First-principles data

## PdBiSe [#156]
r2SCAN meta-GGA results
400–700 nm absorption cross section per volume of a sphere in water in the small-particle limit: 13 μm²/μm³
700–1350 nm absorption cross section per volume of a sphere in water in the small-particle limit: 3.7 μm²/μm³

## GaSc4C2S [#187]
r2SCAN meta-GGA results
400–700 nm absorption cross section per volume of a sphere in water in the small-particle limit: 18 μm²/μm³
700–1350 nm absorption cross section per volume of a sphere in water in the small-particle limit: 5.5 μm²/μm³